Computed values

DyIrGe (Pnma, #62) by r2SCAN -> Dy 5d projected DOS at the Fermi level (states/eV per Dy atom) 0.34, Ir 5d projected DOS at the Fermi level (states/eV per Ir atom) 0.31, Ge 4s projected DOS at the Fermi level (states/eV per Ge atom) 0.027, Ge 4p projected DOS at the Fermi level (states/eV per Ge atom) 0.21
FeNi14Rh (Amm2, #38) by r2SCAN -> Fe 3d projected DOS at the Fermi level (states/eV per Fe atom) 0.42, Ni 3d projected DOS at the Fermi level (states/eV per Ni atom) 0.99, Rh 4d projected DOS at the Fermi level (states/eV per Rh atom) 0.58
MgAlSi (P4/nmm, #129) by r2SCAN -> Al 3p projected DOS at the Fermi level (states/eV per Al atom) 0.24, Si 3p projected DOS at the Fermi level (states/eV per Si atom) 0.24
MgCr2Pd8 (C2/m, #12) by r2SCAN -> Cr 3d projected DOS at the Fermi level (states/eV per Cr atom) 1.25, Pd 4d projected DOS at the Fermi level (states/eV per Pd atom) 0.62
Y8Ge3SeS4 (R-3m, #166) by r2SCAN -> Y 4d projected DOS at the Fermi level (states/eV per Y atom) 0.34, Ge 4s projected DOS at the Fermi level (states/eV per Ge atom) 0.001, Ge 4p projected DOS at the Fermi level (states/eV per Ge atom) 0.11, Se 4p projected DOS at the Fermi level (states/eV per Se atom) 0.048, S 3p projected DOS at the Fermi level (states/eV per S atom) 0.046
Mg2IrSi2 (C2/m, #12) by r2SCAN -> Ir 5d projected DOS at the Fermi level (states/eV per Ir atom) 0.33, Si 3p projected DOS at the Fermi level (states/eV per Si atom) 0.31
YNbRu2 (Fm-3m, #225) by r2SCAN -> Y 4d projected DOS at the Fermi level (states/eV per Y atom) 0.058, Nb 4d projected DOS at the Fermi level (states/eV per Nb atom) 0.18, Ru 4d projected DOS at the Fermi level (states/eV per Ru atom) 0.19
HfCo2Sn2 (Pmmn, #59) by r2SCAN -> Hf 5d projected DOS at the Fermi level (states/eV per Hf atom) 0.27, Co 3d projected DOS at the Fermi level (states/eV per Co atom) 0.32, Sn 5s projected DOS at the Fermi level (states/eV per Sn atom) 0.018, Sn 5p projected DOS at the Fermi level (states/eV per Sn atom) 0.16
Nb3Rh2Ir (P4/mmm, #123) by r2SCAN -> Nb 4d projected DOS at the Fermi level (states/eV per Nb atom) 0.96, Rh 4d projected DOS at the Fermi level (states/eV per Rh atom) 0.44, Ir 5d projected DOS at the Fermi level (states/eV per Ir atom) 0.40
CrTiO4 (P21/c, #14) by r²SCAN+U -> Cr 3d projected DOS at the Fermi level (states/eV per Cr atom) 0.16, Ti 3d projected DOS at the Fermi level (states/eV per Ti atom) 0.018, O 2p projected DOS at the Fermi level (states/eV per O atom) 0.041
CaNi4Ir (Cmmm, #65) by r2SCAN -> Ca 3d projected DOS at the Fermi level (states/eV per Ca atom) 0.14, Ni 3d projected DOS at the Fermi level (states/eV per Ni atom) 0.97, Ir 5d projected DOS at the Fermi level (states/eV per Ir atom) 1.29
Zr3CuAu2Al3 (P-62m, #189) by r2SCAN -> Zr 4d projected DOS at the Fermi level (states/eV per Zr atom) 0.73, Cu 3d projected DOS at the Fermi level (states/eV per Cu atom) 0.086, Au 5d projected DOS at the Fermi level (states/eV per Au atom) 0.12, Al 3p projected DOS at the Fermi level (states/eV per Al atom) 0.16